Calculated properties

formula & space group & system & functional & remark & result \\
\hline
Ag1 Ba1 Mn1 P1 & P4/nmm & - & r2SCAN meta-GGA & - & C$_{abs}$/V of a small sphere in water (400–700 nm) 21 μm²/μm³; C$_{abs}$/V of a small sphere in water (700–1350 nm) 10 μm²/μm³ \\
CeHf3O8 & P1 & Hf vacancy, site 1a at 0.48 0.51 0.95 & HSE06 hybrid DFT & - & (0/+1) defect level above the top of the valence band 1.42 eV; (0/+1) defect level below the bottom of the conduction band 2.24 eV; (−1/0) defect level above the top of the valence band 1.70 eV; (−1/0) defect level below the bottom of the conduction band 1.96 eV; (−4/−1) defect level above the top of the valence band 1.77 eV; (−4/−1) defect level below the bottom of the conduction band 1.89 eV \\
Mo2 O6 V1 & P4$_{2}$/mnm & (001) face, outermost layer VO$_{2}$, subsurface Mo and, on the other side, outermost layer Mo, subsurface 2 O & r2SCAN meta-GGA & - & avg. surface energy γ$_{s}$ 1.60 J/m²; average tensile surface stress (τ$_{11}$ + τ$_{22}$)/2 -0.7 N/m \\
BeZnCd4Se6 & Cm & - & r2SCAN meta-GGA & - & formation energy per atom -0.79 eV per atom \\
Ca3 In2 Zn4 & C2/m & - & r2SCAN meta-GGA & metallic, and in good metals electrons carry most of the heat & ratio of bulk modulus to shear modulus 1.52; speed of sound (longitudinal) 4.20 km s⁻¹; transverse speed of sound 2.49 km s⁻¹; Debye velocity 2.76 km s⁻¹; characteristic Debye temperature Θ 289 K; minimum lattice thermal conductivity κ$_{min}$ 0.63 W/mK \\
KPt2P2 & I4/mmm & - & PET-MAD-S 1.6 (machine-learned potential) & - & softest optical mode frequency at q = 0 (negative if unstable) 14.26 cm-1 \\
Fe1 Ta2 W1 & P4/mmm & - & r2SCAN meta-GGA & - & principal EFG component V$_{zz}$ at the Ta site 3.98 ×10²¹ V/m²; electric field gradient asymmetry η at the tantalum nucleus 0.00; size of the Ta NMR quadrupolar coupling C$_{Q}$ 305 MHz; highest Ta NQR frequency 65.3 MHz; principal EFG component V$_{zz}$ at the W site 10.1 ×10²¹ V/m²; electric field gradient asymmetry η at the tungsten nucleus 0.00 \\
Co5 Ir1 & Cm & (010) face, 7.6 Å thick film & vdW-DF-cx & doubtful: it includes the strain energy of another functional's geometry & surface energy 3.49 J/m² \\
In2 Se4 Sn1 & C2/m & - & r²SCAN+rVV10 & - & mean Bader basin volume V$_{Bader}$ of In 17.1 Å^3; mean Bader basin volume V$_{Bader}$ of Sn 23.5 Å^3; mean Bader basin volume V$_{Bader}$ of Se 32.6 Å^3 \\
S3 Sn1 Zr1 & Pnma & - & r²SCAN+rVV10 & - & bulk modulus B$_{0}$ 33 GPa \\
Br4 Nb1 O1 Tl1 & C2 & - & HSE06 hybrid DFT & - & calculated monolayer bandgap E$_{g}$ 1.96 eV \\
Na1 P1 S2 & C2/c & - & DFT (PBEsol) & - & softest optical mode frequency at q = 0 (negative if unstable) -46.04 cm-1; relative permittivity ε$_{r}$ (electronic contribution, averaged over directions) 7.137; mean long-wavelength refractive index 2.671 \\
C$_{10}$H$_{16}$B$_{2}$N$_{2}$O$_{2}$ & C2/c & - & r²SCAN+rVV10 & - & energy above the convex hull 231 meV/atom; E$_{coh}$ 4.74 eV per atom; crystal density 1.31 g cm⁻³ \\
Br6 Np1 Tl1 & C2/m & - & r²SCAN+rVV10 & - & effective electron mass in the b direction 6.8 m_e; m$_{e}$*[100] 7.3 m_e \\
Ba1 Ca1 Hg1 Sb2 & Cmc2$_{1}$ & - & PBE0 & - & calculated band gap E$_{g}$ 1.20 eV \\
V2W5Mo & Pbam & - & r2SCAN meta-GGA & - & atomic volume 15.2 Å³/atom \\